Q: What does PET-OMAD-S (machine-learned potential) give for cubic Y2AgSi [Fm-3m]?
A: The lowest q = 0 optical phonon frequency ν_opt (minus sign if imaginary) is 106.8 cm⁻¹, the isotropically averaged linear thermal expansion coefficient (TEC) at 300 K is 12.38 ×10⁻⁶ K⁻¹, the overall Grueneisen parameter (T = 300 K) is 1.600, the molar heat capacity at constant pressure and 300 K is 97.16 J/(mol K) and the third-law entropy at 298.15 K is 156.12 J/(mol K).

Q: What does PBEsol+DMFT give for rhombohedral CoNi2Ag [R-3m]?
A: The coefficient of the T-linear term in the electronic heat capacity is 73.72 mJ/(mol K²).